Co$_2$AlSi$_2$ (P$\bar{3}$m1) | r2SCAN meta-GGA | unit cell volume (5 atoms): 60.05 Å³ | volume per atom: 12.01 Å³
Th3P4-type La$_3$Se$_4$ | B3LYP | cell volume (28 atoms): 787.9 Å³
MgZrN$_2$ (I4$_1$/amd) | GGA-PBE | volume of the conventional unit cell (16 atoms): 185.3 Å³
PtTeSe (P3m1) | r2SCAN+D3 | unit cell volume: 67.53 Å³ | number of formula units Z: 1 | volume per atom: 22.51 Å³
K4InPu3O12 (I4/mmm) | r2SCAN meta-GGA | unit cell volume: 601.6 Å³ | number of formula units Z: 2 | volume per atom: 15.04 Å³
Cs$_2$HgGeSe$_4$ (I$\bar{4}$2m) | r2SCAN meta-GGA | volume of the unit cell: 531.5 Å³ | number of formula units Z: 2
GaVCGe (P3m1) | GGA-PBE | unit cell volume (Z = 2): 129.2 Å³
NiSi2 (Fm-3m) | DFT-LDA | conventional cell volume (12 atoms): 154.0 Å³ | volume per atom: 12.83 Å³
C$_{28}$H$_{16}$N$_2$ (C2/c) | r2SCAN+D3(BJ) | cell volume V (184 atoms): 1829 Å³
zinc thiogallate (ZnGa$_2$S$_4$) (R$\bar{3}$m) | r2SCAN+D3(BJ) | unit-cell volume (hexagonal axes, 21 atoms): 421.8 Å³
Bi$_2$CN$_2$O$_2$ (P$\bar{3}$m1) | vdW-DF-C09 | cell volume (Z = 1): 110.9 Å³
cinnabar-type mercury selenide | PBE+D3(BJ) | conventional cell volume: 155.0 Å³ | number of atoms in the cell: 6
ordered InP$_{0.8}$As$_{0.2}$ (R3m) | PET-MAD-S 1.6 (machine-learned potential) | cell volume V (hexagonal axes): 787.1 Å³ | number of atoms in the cell: 30 | volume per atom: 26.24 Å³
B2 CuSc (Pm$\bar{3}$m) | MACE-MPA-0 (machine-learned potential) | cell volume (2 atoms): 34.68 Å³ | volume per atom: 17.34 Å³
Ga4SiSb2Te (I-42m) | HSE06+D3 | unit cell volume: 420.2 Å³ | number of formula units Z: 2 | volume per atom: 26.26 Å³
VRe2Al (Fm-3m) | r2SCAN meta-GGA | unit-cell volume: 222.9 Å³ | number of atoms in the cell: 16
Ag$_2$TeI$_6$ (P$\bar{3}$1m) | r2SCAN+D4 | unit cell volume: 330.7 Å³ | number of atoms in the cell: 9
Si3O4 (P2) | r2SCAN meta-GGA | cell volume: 1076 Å³ | number of formula units Z: 11
KBeGaCl4 (P21/m) | r2SCAN+rVV10 | volume of the unit cell (14 atoms): 344.1 Å³
Cr$_2$Ta$_2$C$_3$ (C2/m) | r2SCAN+rVV10 | unit cell volume (14 atoms): 150.4 Å³
HgAuSI (Pccm) | r2SCAN+rVV10 | unit cell volume (Z = 4): 524.3 Å³
LuRh$_3$B$_2$ (P6/mmm) | r2SCAN meta-GGA | unit cell volume (Z = 1): 77.16 Å³
high-temperature clinoenstatite (MgSiO3) (C2/c) | GGA-PBEsol | conventional cell volume (Z = 8): 432.9 Å³ | volume per atom: 10.82 Å³
CoRu$_4$Al$_5$ (P4/mmm) | r2SCAN meta-GGA | unit-cell volume (10 atoms): 129.4 Å³ | volume per atom: 12.94 Å³
MgVO$_3$ (Cmcm) | r2SCAN+U | unit cell volume (Z = 4): 277.8 Å³
Ti$_4$S$_5$TeSe$_2$ (Cm) | r2SCAN meta-GGA | unit cell volume: 518.6 Å³ | number of formula units Z: 2
tetragonal zinc phosphide | GGA-PBEsol | cell volume V (Z = 8): 716.7 Å³
rhombohedral BiAl53N54 (R3) | r2SCAN meta-GGA | conventional cell volume (hexagonal axes): 3418 Å³ | number of formula units Z: 3 | volume per atom: 10.55 Å³
Hf$_8$Ni$_2$Al$_9$ (P$\bar{6}$m2) | r2SCAN meta-GGA | cell volume (Z = 1): 326.4 Å³
orthorhombic barium bromide | r2SCAN+D3 | unit cell volume (12 atoms): 406.1 Å³
Na$_3$Ag$_3$Sb$_2$ (R$\bar{3}$m) | HSE06 hybrid DFT | volume of the conventional unit cell (hexagonal axes): 634.9 Å³ | number of atoms in the cell: 24 | volume per atom: 26.45 Å³
monoclinic ZrTaGe2Si2 (C2/m) | GGA-PBEsol | conventional cell volume: 193.9 Å³ | number of atoms in the cell: 12 | volume per atom: 16.16 Å³